DFT results

According to r2SCAN+U, La2NiFeO6 (C2/m) has a formation energy per atom of -2.65 eV/atom.

At the r2SCAN level, K2TbNpO6 (Fm-3m, no. 225) shows a formation energy per atom of -2.87 eV/atom.

According to AM05, Ca6Ga2O (Fm-3m, no. 225) (remark: doubtful: it includes the strain energy of another functional's geometry) has a formation energy per atom of -0.86 eV/atom.

At the r2SCAN level, YAcWO6 (P312, no. 149) shows a formation energy per atom of -3.22 eV/atom.

According to r2SCAN, PbMg2O4 (Imma, no. 74) has a formation energy per atom of -2.09 eV/atom.

According to vdW-DF-cx, Ba2As2O7 (Imma, no. 74) (remark: doubtful: it includes the strain energy of another functional's geometry) has a formation energy per atom of -1.94 eV/atom.

At the r2SCAN level, MnIr3Zn2 (Cmmm, no. 65) shows a formation energy per atom of -0.29 eV/atom.

At the r2SCAN+U level, Zn2W3O8 (R3m, no. 160) shows a formation energy per atom of -1.76 eV/atom.

At the TM level, TiFePb2O6 (Fm-3m, no. 225) (remark: doubtful: it includes the strain energy of another functional's geometry) shows a formation energy per atom of -1.83 eV/atom.

According to r2SCAN+U, SrCuCo2F8 (Cmmm) has a formation energy per atom of -2.63 eV/atom.

According to SevenNet-0 (machine-learned potential), Mo3As (Pm-3n, no. 223) has a formation energy per atom of -0.14 eV/atom.

According to r2SCAN+rVV10, Na3LaU2Te6 (C2/m, no. 12) has a formation energy per atom of -1.32 eV/atom.

According to HSE06, Ti3Zr (Cmmm, no. 65) (remark: doubtful: it includes the strain energy of another functional's geometry) has a formation energy per atom of 0.17 eV/atom.

According to optB88-vdW, MgCd3S2Te2 (Cm) (remark: doubtful: it includes the strain energy of another functional's geometry) has a formation energy per atom of -0.75 eV/atom.

At the r2SCAN level, MgCr2SnSe6 (R3, no. 146) shows a formation energy per atom of -0.77 eV/atom.

At the PET-MAD-S 1.6 (machine-learned potential) level, HfZr2N2 (Immm, no. 71) shows a formation energy per atom of -1.63 eV/atom.